Simulation summary

[spin-polarised G0W0 from HSE06 (with r²SCAN+U's spin-orbit coupling added)] ZnFeO2 (space group Fdd2), start: HSE06: fundamental gap from one-shot GW on top of HSE06 including spin–orbit effects = 1.29 eV, energy separation between spin-up and spin-down conduction band minima from one-shot GW on HSE06 with spin-orbit interaction = 0.00 eV, HSE06+G0W0+SOC energy of the lowest empty d level relative to the conduction band minimum = 2.97 eV